Computed values

Within r²SCAN, In2Ga3NAs4 in R3m (+3% biaxial strain in the (0001) plane) is found to have a lowest optical phonon at the zone centre (negative if imaginary) of 37.46 cm⁻¹. Within r²SCAN, YSc₂N₃ in No. 164 is found to have a highest phonon frequency of 635 cm-1, a mean phonon frequency of 346 cm-1, a Debye temperature of the mean phonon frequency of 663 K, a widest phonon gap of 0 cm-1, a zero point energy of 64.3 meV/atom and an isochoric specific heat at 298 K of 0.532 J/(g K). Within r2SCAN+U, MgMnF₆ in No. 148 (at 600 K) is found to have a lattice thermal conductivity (a) of 3.6 W/(m K), a lattice thermal conductivity (b) of 3.6 W/(m K) and a lattice thermal conductivity (c) of 4.7 W/(m K). Within r²SCAN, LaAgSb2 in P4/nmm is found to have a net moment of 0.0 μB per atom. Sc₂CF₂ in No. 164 was studied in HSE, where its electronic permittivity equals 5.85, its refractive index equals 2.42, its birefringence equals 0.795, its reflectance below the gap equals 0.172 and its electronic polarisability equals 8.96 Å³ per formula unit. Within PET-OMat-S (machine-learned potential), dinickel germanide in No. 194 (-1% biaxial strain in the (0001) plane) is found to have a volume of 12 Å³ per atom. Within r²SCAN, Y₆NiCu₂ in No. 71 is found to have a magnetisation of 0.023 T and a spin polarisation at Fermi level of -5 %. Within r²SCAN, LiIr₃O₈ in No. 12 is found to have an energy of formation of -1.0 eV per atom. Within the RPA on formation and cohesion (on r2SCAN's orbitals), Sr3As4 in Fdd2 is found to have a formation energy by the RPA of -1.10 eV per atom. Within r2SCAN+rVV10, Cs₂TeI₄Br₂ in No. 139 is found to have a field gradient Vzz (Cs) of -0.67 ×10²¹ V/m², a field gradient's asymmetry (Cs) of 0.00, a quadrupole coupling size (Cs) of 0.056 MHz, a highest NQR line (Cs) of 0.012 MHz, a field gradient Vzz (Te) of 12.3 ×10²¹ V/m² and a field gradient's asymmetry (Te) of 0.00. Ca₂Rh in No. 225 was studied in r²SCAN (remark: metallic, and in good metals electrons carry most of the heat), where its bulk over shear modulus equals 2.81, its longitudinal sound speed equals 4.12 km/s, its transverse sound speed equals 2.02 km/s, its mean sound speed equals 2.27 km/s, its Debye temperature equals 225 K and its minimum lattice thermal conductivity equals 0.50 W/(m K). C18H28CuF2N4O6 in P-1 was studied in r2SCAN+rVV10, where its nearest neighbours (N–Cu) equals 2.01 Å.